Simulation summary

CaSc₂Ga₃ (space group #123) by DFT (r2SCAN) -> L* value 80, colour parameter a* -1, colour coordinate b* 1, chroma C* 2
Ag2HgGeSe4 (space group I-42m) by r²SCAN+rVV10 -> L* value 60, colour parameter a* -1, colour coordinate b* 6, chroma C* 6
Au₂InGe (space group #166) by DFT (r2SCAN) -> L* value 92, colour parameter a* -1, colour coordinate b* 0.00, chroma C* 1
LaNi₂Ga₃ (space group #63) by DFT (r2SCAN) -> L* value 78, colour parameter a* -2, colour coordinate b* 4, chroma C* 5
RaLaCl₄ (space group #15) by r²SCAN+rVV10 -> L* value 48, colour parameter a* 4, colour coordinate b* 12, chroma C* 13
ordered MgHf₀.₅Zr₁.₅N₃ (space group #12) by DFT (r2SCAN) -> L* value 37, colour parameter a* 16, colour coordinate b* -21, chroma C* 26
ScRh4PdGa2 (space group P4/mmm) by DFT (r2SCAN) -> L* value 78, colour parameter a* 1, colour coordinate b* 0.00, chroma C* 1
Nb₂FeSi₃ (space group #194) by DFT (r2SCAN) -> L* value 77, colour parameter a* 2, colour coordinate b* -5, chroma C* 5